Calculated properties

orthorhombic CaN2H20B4 (Aea2) by r²SCAN+rVV10 => volume of the unit cell (108 atoms) 839.2 Å³
IrCl4F6 (P21/c) by r²SCAN+rVV10 => unit cell volume (Z = 2) 398.6 Å³
VAl2 (Cmmm) by r2SCAN => cell volume V 172.5 Å³, number of atoms in the cell 12
orthorhombic Fe2MoB4 (Immm) by PBEsol => unit cell volume (14 atoms) 113.2 Å³, volume per atom 8.083 Å³
trigonal PtMnMgCuSe4 (P-3m1) by r²SCAN+rVV10 => volume of the unit cell 1538 Å³, number of atoms in the cell 80
Nb by AM05 => volume of the unit cell 35.09 Å³, number of atoms in the cell 2
orthorhombic In2AuPd8 (Immm) by PET-OMat-S (machine-learned potential) => unit cell volume 375.7 Å³, number of formula units Z 2
orthorhombic Zn3S2Se (Cmc21) by r²SCAN+SOC => volume of the unit cell (24 atoms) 494.3 Å³
tetragonal YLaPo2 (P4/mmm) by r²SCAN-L => cell volume V (4 atoms) 136.9 Å³, volume per atom 34.22 Å³
orthorhombic ordered Ru2Si1.5Ge1.5 (C222) by r2SCAN => cell volume V 581.1 Å³, number of atoms in the cell 40, volume per atom 14.53 Å³
triclinic Rb2Sb2STe2Se (P1) by r2SCAN => unit-cell volume 317.5 Å³, number of formula units Z 1, volume per atom 39.68 Å³
tetragonal PdMo2Ru (P4/mmm) by PBE => conventional cell volume (4 atoms) 62.32 Å³
orthorhombic Ni2NaF6 (Pmn21) by r²SCAN+U => unit cell volume (18 atoms) 209.3 Å³, volume per atom 11.63 Å³
monoclinic CuSbS2 (C2/c) by r2SCAN (remark: doubtful: it relaxed to a cell whose proportions differ from the given one's by over 8%) => cell volume V 373.7 Å³, number of atoms in the cell 16
tetragonal Ga2Ru4MnMg (P4/mmm) by r²SCAN+rVV10 (remark: doubtful) => unit cell volume (8 atoms) 108.7 Å³
orthorhombic MoWS4 (Cmm2) by rev-vdW-DF2 => volume of the conventional unit cell 218.4 Å³, number of formula units Z 2
tetragonal AcHO (P4/nmm) by r2SCAN => cell volume (6 atoms) 108.6 Å³
tetragonal ordered MgS0.5Te0.5 (I-42d) by PET-OMat-S (machine-learned potential) => volume of the unit cell (16 atoms) 450.9 Å³, volume per atom 28.18 Å³
rhombohedral MgGeN2 (R3m) by r2SCAN => unit-cell volume (hexagonal axes, Z = 3) 143.2 Å³, volume per atom 11.94 Å³
cubic Si4SnGe3 (P-43m) by r2SCAN => volume of the conventional unit cell 181.7 Å³, number of formula units Z 1
Fe3GaTl2 (P4/mmm) by LDA => unit cell volume (Z = 1) 88.25 Å³
rhombohedral GdNaSe2 (R-3m) by PBEsol0 => cell volume (hexagonal axes) 305.7 Å³, number of formula units Z 3
tetragonal Ir5FeV4 (P4/mmm) by r2SCAN => conventional cell volume (Z = 1) 136.8 Å³, volume per atom 13.68 Å³
AgCu8Mg16In7Se32 (P1) by r²SCAN+rVV10 => volume of the unit cell (64 atoms) 1606 Å³
tetragonal GaNi2Ti (P4/mmm) by r2SCAN => unit cell volume (Z = 1) 50.92 Å³
monoclinic ZrHfSe2Te2 (Cm) by r²SCAN+D3(BJ)-ATM => unit-cell volume 341.0 Å³, number of atoms in the cell 12
orthorhombic GaAlZn4Hf10 (Cmmm) by r²SCAN+rVV10 => unit-cell volume 597.8 Å³, number of formula units Z 2, volume per atom 18.68 Å³
orthorhombic AuNd4LiO8 (Cmmm) by r2SCAN => volume of the conventional unit cell 392.6 Å³, number of atoms in the cell 28
hexagonal Al3In2NiY3 (P-62m) by PBEsol => conventional cell volume 187.4 Å³, number of formula units Z 1
orthorhombic Al2GaSb3 (Imm2) by PBEsol => volume of the conventional unit cell (Z = 2) 349.1 Å³, volume per atom 29.09 Å³
monoclinic Pb3SrGe2Se8 (C2) by r2SCAN => unit cell volume 809.9 Å³, number of atoms in the cell 28, volume per atom 28.92 Å³
tetragonal TiZr4N5 (I4/m) by r2SCAN => unit-cell volume 232.2 Å³, number of formula units Z 2